r2SCAN+U fit to orders gives CoF3 (Cmmm) a magnon band width W_mag (fit to spin configurations) of 114 meV, a Curie-Weiss temperature from energy mapping of -1000 K, a magnon speed from a fit to the energies of magnetic configurations of 38.2 km/s and a T_N^MF (total-energy mapping) of 888 K. r2SCAN+U fit to orders predicts that Mn3F8 (P-1) has a magnon band width W_mag (fit to spin configurations) of 48 meV, a Curie-Weiss temperature from energy mapping of 160 K and a magnon stiffness by total-energy mapping analysis of 23 meV Å². r2SCAN+U fit to orders gives MnPdF6 (R-3) a magnon band width W_mag (fit to spin configurations) of 12 meV, a Curie-Weiss temperature from energy mapping of 9 K, a magnon speed from a fit to the energies of magnetic configurations of 4.7 km/s and a T_N^MF (total-energy mapping) of 88 K. r2SCAN+U fit to orders predicts that Cr2VMoO8 (Cm) has a magnon band width W_mag (fit to spin configurations) of 124 meV, a Curie-Weiss temperature from energy mapping of 129 K and a magnon stiffness by total-energy mapping analysis of 65 meV Å².